Simulation summary

Ta2CoNi6 (C2/m) was studied in r2SCAN, where its net magnetic moment μ equals 0.00 Bohr magnetons per atom.

Mn2Co3NiAu2N (Fmm2) (-1.5% (001) biaxial strain) was studied in HSE06, where its net magnetic moment μ equals 1.59 Bohr magnetons per atom.

LaZnC (C2/m) was studied in r2SCAN, where its net magnetic moment μ equals 0.00 Bohr magnetons per atom.

Tl3CrSb2Se6 (C2/m) was studied in r²SCAN+rVV10, where its net magnetic moment μ equals 0.25 Bohr magnetons per atom.

Within r²SCAN+U+rVV10, Na2CeMnCl8 (P2/m) is found to have a net magnetic moment μ of 0.42 Bohr magnetons per atom.

NaMoO2 (C2/m) was studied in HSE06, where its net magnetic moment μ equals 0.00 Bohr magnetons per atom.

Within r²SCAN+U, Co2O3F (Cmce) is found to have a net magnetic moment μ of 0.00 Bohr magnetons per atom.

Pt3Ge5 (Pnma) was studied in r2SCAN, where its net magnetic moment μ equals 0.00 Bohr magnetons per atom.

Within r²SCAN+rVV10, C14H8Cu2N14 (P21/c) is found to have a net magnetic moment μ of 0.00 Bohr magnetons per atom.

Rb2Cu(CO3)2 (C2/m) was studied in r2SCAN, where its net magnetic moment μ equals 0.00 Bohr magnetons per atom.

MnOBr (Pmmn) was studied in r²SCAN+rVV10, where its net magnetic moment μ equals 1.33 Bohr magnetons per atom.

Within r2SCAN, CdCr2SnO6 (R3) is found to have a net magnetic moment μ of 0.60 Bohr magnetons per atom.